Within r2SCAN+SOC, MgNa2H4 in #142 is found to have a VB spin splitting of 0.00 meV, an α (VB spin splitting) of 0.00 eV Å, a CB spin splitting of 0.00 meV and a spin-splitting strength α in the conduction band of 0.00 eV Å.

Ag2CdPdCl6 in P1 was studied in r2SCAN+rVV10 shifted to the HSE06 gap, where its computed absorption onset relative to the band gap equals 0.20 eV, its direct absorption edge (α = 10 μm⁻¹) equals 2.64 eV, its direct optical absorption coefficient α at λ = 589 nm equals 0.00 per μm and its ideal PCE at 0.5 μm absorber thickness (direct transitions only) equals 11.5 %.

Pt3S4 in R-3m was studied in optB86b-vdW, where its enthalpy of formation equals -0.35 eV per atom.

Within r2SCAN, InLiSi2O6 pyroxene is found to have a mass-specific isochoric heat capacity at 298 K of 0.601 J/g·K.